Simulation summary

crystal  space group  method  result
Hf₂RbBr₉  P2/c  r2SCAN+rVV10  stiffness matrix element C11 23.4 GPa; stiffness matrix element C12 6.6 GPa; stiffness matrix element C13 12.4 GPa; stiffness matrix element C22 22.1 GPa; stiffness matrix element C23 8.4 GPa; stiffness matrix element C33 25.8 GPa
Ca2Cu2Zn3  C2/m  r2SCAN meta-GGA  stiffness matrix element C46 5.3 GPa
Ga₂Sr₅N₄  Cmce  r2SCAN meta-GGA  stiffness matrix element C44 39.3 GPa; stiffness matrix element C55 27.5 GPa; stiffness matrix element C66 33.0 GPa
Ga₃Zn₂Mg₂  C2/m  r2SCAN meta-GGA  stiffness matrix element C44 14.2 GPa; stiffness matrix element C55 23.7 GPa; stiffness matrix element C66 18.9 GPa; stiffness matrix element C15 -9.6 GPa; stiffness matrix element C25 18.4 GPa; stiffness matrix element C35 -5.6 GPa
Zn₃Ni₂Sc₂  C2/m  r2SCAN meta-GGA  stiffness matrix element C46 2.2 GPa
Co₄Ba₃Si₁₆  I4/mmm  r2SCAN meta-GGA  stiffness matrix element C11 153 GPa; stiffness matrix element C12 68.4 GPa; stiffness matrix element C13 86.5 GPa; stiffness matrix element C33 123 GPa; stiffness matrix element C44 6.7 GPa; stiffness matrix element C66 63.5 GPa
C₇H₈ClCuN₃O₂  P-1  r2SCAN+rVV10  stiffness matrix element C24 3.1 GPa; stiffness matrix element C25 3.3 GPa; stiffness matrix element C26 17.4 GPa; stiffness matrix element C34 -1.3 GPa; stiffness matrix element C35 6.0 GPa; stiffness matrix element C36 1.3 GPa
Au₄Ag  Immm  r2SCAN meta-GGA  stiffness matrix element C11 185 GPa; stiffness matrix element C12 134 GPa; stiffness matrix element C13 115 GPa; stiffness matrix element C22 164 GPa; stiffness matrix element C23 134 GPa; stiffness matrix element C33 187 GPa
CuTlAsO₄  C2/c  r2SCAN meta-GGA  stiffness matrix element C11 33.9 GPa; stiffness matrix element C12 28.6 GPa; stiffness matrix element C13 6.2 GPa; stiffness matrix element C22 89.4 GPa; stiffness matrix element C23 23.8 GPa; stiffness matrix element C33 34.0 GPa
SnGaPt₄Sc₂  Amm2  r2SCAN meta-GGA  stiffness matrix element C11 294 GPa; stiffness matrix element C12 113 GPa; stiffness matrix element C13 132 GPa; stiffness matrix element C22 173 GPa; stiffness matrix element C23 124 GPa; stiffness matrix element C33 169 GPa
Sr4Pd3P  Pmm2  r2SCAN meta-GGA  stiffness matrix element C11 71.5 GPa; stiffness matrix element C12 22.0 GPa; stiffness matrix element C13 27.4 GPa; stiffness matrix element C22 86.5 GPa; stiffness matrix element C23 28.1 GPa; stiffness matrix element C33 55.3 GPa
AgSrGe₂O₆  C2/c  r2SCAN meta-GGA  stiffness matrix element C46 -12.8 GPa
Zn₂Rh₃Sc₂  C2/m  r2SCAN meta-GGA  stiffness matrix element C11 211 GPa; stiffness matrix element C12 99.5 GPa; stiffness matrix element C13 90.6 GPa; stiffness matrix element C22 228 GPa; stiffness matrix element C23 80.0 GPa; stiffness matrix element C33 216 GPa
C₂₀H₁₇N₃O₃  P1  r2SCAN+rVV10  stiffness matrix element C44 3.0 GPa; stiffness matrix element C55 7.7 GPa; stiffness matrix element C66 8.1 GPa; stiffness matrix element C14 -0.1 GPa; stiffness matrix element C15 -3.5 GPa; stiffness matrix element C16 3.7 GPa
CuZnS₂O₈  C2/m  r2SCAN meta-GGA  stiffness matrix element C11 132 GPa; stiffness matrix element C12 57.4 GPa; stiffness matrix element C13 30.3 GPa; stiffness matrix element C22 189 GPa; stiffness matrix element C23 59.1 GPa; stiffness matrix element C33 97.2 GPa
NiGeO3  Pmma  r2SCAN+U  stiffness matrix element C11 60.0 GPa; stiffness matrix element C12 57.2 GPa; stiffness matrix element C13 50.8 GPa; stiffness matrix element C22 342 GPa; stiffness matrix element C23 78.9 GPa; stiffness matrix element C33 159 GPa
ScCuSi3  P2/m  r2SCAN meta-GGA  stiffness matrix element C11 174 GPa; stiffness matrix element C12 63.6 GPa; stiffness matrix element C13 67.6 GPa; stiffness matrix element C22 177 GPa; stiffness matrix element C23 78.4 GPa; stiffness matrix element C33 257 GPa
Fe₂K₆O₅  Cm  r2SCAN+U  stiffness matrix element C11 58.6 GPa; stiffness matrix element C12 25.0 GPa; stiffness matrix element C13 30.1 GPa; stiffness matrix element C22 56.5 GPa; stiffness matrix element C23 21.5 GPa; stiffness matrix element C33 48.1 GPa
AlZn₃Cu₄Y₂  P-4m2  r2SCAN meta-GGA  stiffness matrix element C11 107 GPa; stiffness matrix element C12 91.6 GPa; stiffness matrix element C13 90.8 GPa; stiffness matrix element C33 128 GPa; stiffness matrix element C44 36.8 GPa; stiffness matrix element C66 41.8 GPa
AlZn₃Ni₁₂  P4/mmm  r2SCAN meta-GGA  stiffness matrix element C11 252 GPa; stiffness matrix element C12 167 GPa; stiffness matrix element C13 167 GPa; stiffness matrix element C33 253 GPa; stiffness matrix element C44 130 GPa; stiffness matrix element C66 130 GPa
Mg₇Sr₃Ge₄  C2/m  r2SCAN meta-GGA  stiffness matrix element C44 42.0 GPa; stiffness matrix element C55 30.1 GPa; stiffness matrix element C66 40.1 GPa; stiffness matrix element C15 -1.4 GPa; stiffness matrix element C25 -0.8 GPa; stiffness matrix element C35 2.3 GPa
C₁₄H₂₂Cd₂N₆O₁₂  P-1  r2SCAN+rVV10  stiffness matrix element C45 -1.2 GPa; stiffness matrix element C46 0.1 GPa; stiffness matrix element C56 0.6 GPa
monoclinic copper germanium sulfide  -  r2SCAN meta-GGA  stiffness matrix element C44 30.6 GPa; stiffness matrix element C55 31.4 GPa; stiffness matrix element C66 42.4 GPa; stiffness matrix element C15 13.4 GPa; stiffness matrix element C25 -13.4 GPa; stiffness matrix element C35 0.8 GPa
Zn₃Sr₂Ge  Pmm2  r2SCAN meta-GGA  stiffness matrix element C44 22.5 GPa; stiffness matrix element C55 32.2 GPa; stiffness matrix element C66 27.3 GPa
ZnSrF₄  P2₁/c  r2SCAN meta-GGA  stiffness matrix element C44 33.8 GPa; stiffness matrix element C55 31.3 GPa; stiffness matrix element C66 40.2 GPa; stiffness matrix element C15 0.9 GPa; stiffness matrix element C25 -3.3 GPa; stiffness matrix element C35 15.5 GPa
BeLi₂GeSe₄  I-4  r2SCAN meta-GGA  stiffness matrix element C16 -0.9 GPa
Sc₂S₃ (scandium(III) sulfide)  R-3  r2SCAN meta-GGA  stiffness matrix element C15 0.9 GPa
Pd₄Sr₂AsP₃  P-4m2  r2SCAN meta-GGA  stiffness matrix element C11 146 GPa; stiffness matrix element C12 75.1 GPa; stiffness matrix element C13 88.8 GPa; stiffness matrix element C33 165 GPa; stiffness matrix element C44 43.6 GPa; stiffness matrix element C66 30.8 GPa
C₁₂H₂₀Cl₈N₂Ni₃O₂  P-1  r2SCAN+rVV10  stiffness matrix element C44 5.5 GPa; stiffness matrix element C55 8.2 GPa; stiffness matrix element C66 11.2 GPa; stiffness matrix element C14 0.4 GPa; stiffness matrix element C15 1.1 GPa; stiffness matrix element C16 -5.2 GPa
Pt₂AgS₄  P2/m  r2SCAN meta-GGA  stiffness matrix element C44 28.9 GPa; stiffness matrix element C55 22.5 GPa; stiffness matrix element C66 34.5 GPa; stiffness matrix element C15 -1.7 GPa; stiffness matrix element C25 -2.3 GPa; stiffness matrix element C35 2.4 GPa
Ga₅Zn₇  C2/m  r2SCAN meta-GGA  stiffness matrix element C46 -0.7 GPa
C₇H₆ClN₅Zn  Cc  r2SCAN+rVV10  stiffness matrix element C11 27.0 GPa; stiffness matrix element C12 16.2 GPa; stiffness matrix element C13 15.3 GPa; stiffness matrix element C22 37.4 GPa; stiffness matrix element C23 14.1 GPa; stiffness matrix element C33 16.3 GPa